DFT results

With r2SCAN, we obtain for KYb(CO3)2 (C2/c) an electron DOS effective mass of 16 mₑ, an effective DOS Nc (T = 300 K) of 1.6e+21 per cm³, an energy distance to the next-lowest conduction band with the same spin orientation of 0.00 eV, an energy distance to the bottom of the conduction band of opposite spin of 4.51 eV, a mh* of 2.6 mₑ and a valence band DOS mass of 2.6 mₑ.